Calculated properties

Compound	Space group	Case	Theory	Remark	Electronic specific heat coefficient C_el/T [mJ/(mol K²)]
FeMgIn3	Pm-3m, cubic	-	PBEsol+DMFT	not the ground state	11.025
TaWIr3Co3	Amm2	at 10 GPa	PBEsol+DMFT	-	18.472
NbRuCu(110)	I4mm, tetragonal	4.6 Å film	PBEsol+DMFT	-	10.764
Ti3Pt2Au	P4/mmm, tetragonal	-	PBEsol+DMFT	-	23.718
Y2NiZnSi2	Pmm2, orthorhombic	at 10 GPa	PBEsol+DMFT	-	9.054
HfVN2	P-6, hexagonal	-	PBEsol+DMFT	-	9.124
Co4CuSe8	F-43m, cubic	-1.2% uniaxial strain along [001]	PBEsol+DMFT	-	24.69
V7Rh	Im-3m, cubic	-	PBEsol+DMFT	-	30.968